crystal & symmetry & case & theory & remark & result \\
\hline
Cd₂Te₃O₈(100) slab & P1, #1 & - & r²SCAN & - & specific surface energy 0.34 J/m^2 \\
RbLaMgBr6 & P-31c & - & r2SCAN+rVV10 & - & energy above the convex hull 73 meV atom⁻¹; energy of cohesion 3.74 eV per atom; D_calc 3.65 g/cm3 \\
Y₃Pt₂Si₄ & C2/m, #12 & - & r²SCAN & - & stiffness matrix element C46 -5.1 GPa \\
Ag₂MnSiS₄ & I4̄2m, #121 & - & r²SCAN & - & energy above the convex hull 10 meV atom⁻¹; energy of cohesion 3.81 eV per atom; D_calc 4.14 g/cm3 \\
Pm3̄m Ba₃SnO (100) on top of Pnma Ca₂GeO₄ (010) & - & - & r2SCAN+rVV10 & this method failed a lab check: work of separation & ideal work of separation 1.17 J/m^2 \\
EuPdIn & P6̄2m, #189 & - & r²SCAN & - & bulk modulus 68 GPa \\
I4̄2d MgGeP₂ (001) on top of R3m BaTiO₃ (112̄0) & - & - & r2SCAN+rVV10 & - & shortest nearest-neighbor distance across the interface 1.80 Å \\
Tl2SiS3 & P-1 & - & r2SCAN+rVV10 and r2SCAN & - & electron Fröhlich parameter α_e 2.15; binding energy of the electron polaron 42 meV; effective mass of the electron polaron 0.80 m₀; effective LO phonon energy ħω_LO 19 meV \\
CuZnGa & P6̄2m, #189 & - & GGA-PBEsol & - & min. optical phonon freq. at Γ (imag. as negative) 78.60 1/cm; phonon-limited basal-plane resistivity at 300 K 11.85 μΩ-cm; phonon-limited electrical resistivity ρ_c at 300 K 11.60 μΩ-cm; electron-phonon coupling strength λ 0.512; electronic mean free path at T = 300 K 10.65 nm \\
Cr23C6-type Co₂₃B₆ & - & dilute Ti_Co & r²SCAN & - & solution enthalpy at the solid solubility limit 0.17 eV; solute-induced volume change 2.1 Å³ per solute atom; solute magnetic moment -0.4 μB \\
TbO(OH) & P21/m & - & r²SCAN & - & electron Fröhlich parameter α_e 2.61; binding energy of the electron polaron 152 meV; effective mass of the electron polaron 0.79 m₀; hole Fröhlich coupling constant 5.24; binding energy of the hole polaron 320 meV; effective LO phonon energy ħω_LO 56 meV \\
K3ZnF6 & P21/c & - & r²SCAN & - & bare plasma frequency ω_pl 0.53 eV; v_F,rms 0.51 ×10⁵ m/s; bulk resistivity × electron mean free path 93.4 ×10⁻¹⁶ Ω m²; plasma frequency along the direction where it is lowest 0.46 eV; ω_p,max 0.58 eV; product of bulk resistivity and mean free path (ρ_0λ) along the optimal axis 82.6 ×10⁻¹⁶ Ω m² \\
Mg2ZnRuO6 & R3 & at 600 K & r²SCAN & - & phonon frequency below which 50% of the heat is carried for a grain size of 100 nm 69 1/cm; phonon frequency below which 90% of the heat is carried for a grain size of 100 nm 282 1/cm \\
Li₃Ag₂H₄ & P3̄m1, #164 & - & a learned potential, on a structure that the potential relaxed and DFT didn't & - & volume after relaxation with a machine-learning interatomic potential instead of DFT 9.50 Å^3/atom; MLIP formation energy (MLIP-relaxed structure, no DFT relaxation) -0.197 eV per atom; machine-learned force field energy above the hull of competing phases (MLFF-optimised geometry, not optimised by DFT) 122 meV atom⁻¹ \\
Mg₂Au₅Ga & I4/mmm, #139 & - & r²SCAN & - & interband ε_2 at 3 eV 8.0; interband ε_2 at 5 eV 4.0 \\
Th₃Te₃H₃IBr₂ & Cm, #8 & - & r2SCAN+D3(BJ) & - & min. optical phonon freq. at Γ (imag. as negative) 57.40 1/cm \\